[PBEsol with the coupling to phonons] Ti2InN in P63/mmc: linear specific heat coefficient = 7.19 mJ/(mol K²)
[PBEsol with the coupling to phonons] CaPt3P in P4mm, No. 99: linear specific heat coefficient = 10.32 mJ/(mol K²)
[PBEsol with the coupling to phonons] NiGa in P6/mmm, No. 191: linear specific heat coefficient = 2.13 mJ/(mol K²)
[PBEsol with the coupling to phonons] LiRh6P4 in P-6m2, No. 187: linear specific heat coefficient = 13.54 mJ/(mol K²)
[PBEsol with the coupling to phonons] ThRhGe in I4_1md, No. 109: linear specific heat coefficient = 15.36 mJ/(mol K²)
[PBEsol with the coupling to phonons] Th2Ge in I4/mcm, No. 140: linear specific heat coefficient = 5.99 mJ/(mol K²)
[PBEsol with the coupling to phonons] LaPdSi in P-6m2, No. 187: linear specific heat coefficient = 11.84 mJ/(mol K²)
[PBEsol with the coupling to phonons] Ba2Al2GeSi in P-6m2, No. 187: linear specific heat coefficient = 17.15 mJ/(mol K²)